Calculated properties

crystal  space group  method  result
SbP$_{2}$O$_{6}$F  C2/c, No. 15  DFT (r2SCAN)  energy above hull 41 meV/atom; cohesive energy 4.86 eV/atom; density 3.23 g/cm³; formation energy with spin-orbit coupling -2.127 eV/atom
TcCeSrN$_{4}$  P2$_{1}$/m, No. 11  DFT (r2SCAN)  energy above hull 37 meV/atom; cohesive energy 5.41 eV/atom; density 5.35 g/cm³
In$_{3}$CeBr$_{6}$  P2$_{1}$/c, No. 14  r2SCAN+U  energy above hull 35 meV/atom; density 4.32 g/cm³
ReCsF$_{6}$  R$\bar{3}$, No. 148  DFT (r2SCAN)  energy above hull 0.0 meV/atom; cohesive energy 4.35 eV/atom; density 5.01 g/cm³; formation energy with spin-orbit coupling -2.656 eV/atom